Calculated properties

With r2SCAN, we obtain for C3MnN3Na (01-12) (space group R-3, no. 148) (terminated by Na (out of NaC) over N, C (out of NaC) and N, from the bulk band edges) a surface electron affinity of 5.05 eV.
Calculations on NRuScTi2 (space group I4/mcm, no. 140) with MS0 yield an E_f of -1.00 eV atom⁻¹.
Calculations on K2NaSnAs2 (space group Ibam) with r2SCAN+rVV10 yield a Na NQCC (absolute value) of 1.16 MHz, a max. NQR freq. (Na) of 0.580 MHz, a principal component of the electric field gradient at the tin site of 1.44 ×10²¹ V/m², an asymmetry parameter of the electric field gradient at Sn of 0.47, a principal component of the electric field gradient at the arsenic site of -17.1 ×10²¹ V/m² and an asymmetry parameter of the electric field gradient at As of 0.86.
Calculations on LiTh2Ir4Si3 (space group P-4m2) with r2SCAN yield an ε_1 at 633 nm of 7.8 and an ε″(633 nm) of 18.
Calculations on AuRhS3Sn (space group Cmcm, no. 63) with r2SCAN yield a density of states at the Fermi level of 0.29 per eV per atom.
With r2SCAN, we obtain for La2CoGe3 (space group P6/mmm) a density of states at the Fermi level of 0.47 per eV per atom.
With r2SCAN, we obtain for NdPd2Ge2 (space group I4/mmm) a σ_abs/V for a small spherical nanoparticle in water at λ = 400–700 nm of 24 μm²/μm³ and a σ_abs/V for a small spherical nanoparticle in water at λ = 700–1350 nm of 6.8 μm²/μm³.
With r2SCAN, we obtain for Ca3Au4 (space group R-3) a ρλ product along the least favorable axis of 24.4 ×10⁻¹⁶ Ω m².